First-principles data

## Ta2CSe2 (R-3m, no. 166)
r2SCAN+rVV10 results
cell volume (hexagonal axes, Z = 3): 260.9 Å³

## Ge3PO4F3 (P1, no. 1)
DFT-PBEsol results
remark: doubtful
conventional cell volume: 182.9 Å³
number of formula units Z: 1

## Zr2InN (R3m)
DFT-HSE06 results
conventional cell volume (hexagonal axes): 207.9 Å³
number of formula units Z: 3
volume per atom: 17.33 Å³

## ZnLa4Te3 (R-3m, no. 166)
rev-vdW-DF2 results
cell volume V (hexagonal axes): 785.0 Å³
number of atoms in the cell: 24
volume per atom: 32.71 Å³

## GaSc5N6 (Pmmm, no. 47)
vdW-DF3-opt1 results
cell volume V: 131.4 Å³
number of formula units Z: 1

## Pb7AuCu8Ho8 (Fmm2, no. 42)
DFT-r2SCAN results
cell volume V: 2088 Å³
number of atoms in the cell: 96
volume per atom: 21.75 Å³

## Rh4RbGe3 (P4/mmm, no. 123)
r2SCAN+rVV10 results
unit cell volume (8 atoms): 157.6 Å³
volume per atom: 19.70 Å³

## Zr2InC MAX phase (P63/mmc)
PET-OMat-S (machine-learned potential) results
conventional cell volume (8 atoms): 148.1 Å³
volume per atom: 18.51 Å³